At the PBEsol+U+V level, Li4Mn3O8 (F222) (element: Mn) shows a mean U_LR of 7.35 eV, an average metal–ligand intersite Hubbard V from linear response of 1.21 eV and a d character of the VBM (PBEsol+U+V) of 5 %. According to PBEsol+U+V, LuVO3 (Pnma) (element: V) has a mean U_LR of 5.93 eV, an average metal–ligand intersite Hubbard V from linear response of 0.88 eV and a d character of the VBM (PBEsol+U+V) of 49 %. According to PBEsol+U+V, orthorhombic ScWO4 (#30) (element: W) has a mean U_LR of 4.05 eV, an average metal–ligand intersite Hubbard V from linear response of 1.08 eV and a d character of the VBM (PBEsol+U+V) of 58 %.